Nb2WSe2S4 (Cm) by r²SCAN+rVV10 => log moment slope with log volume 0.73, hydrostatic bulk modulus 39.6 GPa
monoclinic copper aluminate (#8) by r²SCAN => log moment slope with log volume 0.06, hydrostatic bulk modulus 205 GPa
ScZr2Fe9 (R-3m) by r²SCAN => log moment slope with log volume 0.87, hydrostatic bulk modulus 142 GPa
Ti5Fe4Sb4 (R3m) by r²SCAN => log moment slope with log volume 5.40, hydrostatic bulk modulus 105 GPa
tetragonal YScMg (#107) by r²SCAN => log moment slope with log volume 0.01, hydrostatic bulk modulus 46.2 GPa
orthorhombic La2Zn3Ge (#25) by r²SCAN => log moment slope with log volume 0.40, hydrostatic bulk modulus 64.6 GPa
Sc8Ga2Sn (C2/m) by r²SCAN => log moment slope with log volume 1.68, hydrostatic bulk modulus 68.6 GPa
orthorhombic MgScTiS4 (#74) by r²SCAN => log moment slope with log volume 0.28, hydrostatic bulk modulus 76.9 GPa
orthorhombic FeNiB (#46) by r²SCAN => log moment slope with log volume 0.58, hydrostatic bulk modulus 253 GPa
tetragonal Sr2TiPt4Ge3 (#115) by r²SCAN => log moment slope with log volume 1.68, hydrostatic bulk modulus 113 GPa
hexagonal HfMnGe (#189) by r²SCAN => log moment slope with log volume 1.00, hydrostatic bulk modulus 125 GPa
tetragonal Y6AgAl (#139) by r²SCAN => log moment slope with log volume 0.10, hydrostatic bulk modulus 50.8 GPa
tetragonal Sr2MnPt3As4 (#115) by r²SCAN => log moment slope with log volume 0.32, hydrostatic bulk modulus 98.6 GPa
orthorhombic CrPt5 (#65) by r²SCAN => log moment slope with log volume 0.85, hydrostatic bulk modulus 245 GPa
BaMnGe (P4/nmm) by r²SCAN => log moment slope with log volume 0.14, hydrostatic bulk modulus 28.3 GPa
cubic Na5(CN2)3 (#229) by r²SCAN => log moment slope with log volume 0.08, hydrostatic bulk modulus 49.0 GPa
cubic La21Fe8C12Sb7 (#225) by r²SCAN => log moment slope with log volume 1.99, hydrostatic bulk modulus 60.6 GPa
cubic HfFe4Sn (#216) by r²SCAN => log moment slope with log volume 1.39, hydrostatic bulk modulus 83.0 GPa
tetragonal Ag2MnAlS4 (#82) by r²SCAN => log moment slope with log volume 0.55, hydrostatic bulk modulus 66.2 GPa
orthorhombic ZnMnZrS4 (#74) by r²SCAN => log moment slope with log volume 0.23, hydrostatic bulk modulus 75.1 GPa
rhombohedral Y2Fe3Al (#166) by r²SCAN => log moment slope with log volume 0.85, hydrostatic bulk modulus 84.4 GPa
orthorhombic Y2Co2Sn (#65) by r²SCAN => log moment slope with log volume 0.88, hydrostatic bulk modulus 81.0 GPa
tetragonal Fe2RhO6 (#136) by r²SCAN+U => log moment slope with log volume 0.44, hydrostatic bulk modulus 201 GPa
tetragonal V2MoO6 (#136) by r²SCAN+U => log moment slope with log volume 0.73, hydrostatic bulk modulus 252 GPa
tetragonal Ni2PdCuN (#123) by r²SCAN => log moment slope with log volume 3.84, hydrostatic bulk modulus 205 GPa
cubic Cr3Al (#223) by r²SCAN => log moment slope with log volume 0.99, hydrostatic bulk modulus 88.3 GPa
tetragonal Sc2Ni2Rh4P (#139) by r²SCAN => log moment slope with log volume 2.08, hydrostatic bulk modulus 188 GPa
tetragonal CrCo2Pt9 (#123) by r²SCAN => log moment slope with log volume 0.70, hydrostatic bulk modulus 239 GPa
tetragonal CrCo4Al5 (#123) by r²SCAN => log moment slope with log volume 2.10, hydrostatic bulk modulus 146 GPa
tetragonal V2Ni9Pd (#123) by r²SCAN => log moment slope with log volume 8.17, hydrostatic bulk modulus 224 GPa
orthorhombic Y2FeNiSi4 (#38) by r²SCAN => log moment slope with log volume 2.29, hydrostatic bulk modulus 120 GPa
monoclinic BaCr5S8 (#12) by r²SCAN => log moment slope with log volume 0.35, hydrostatic bulk modulus 69.5 GPa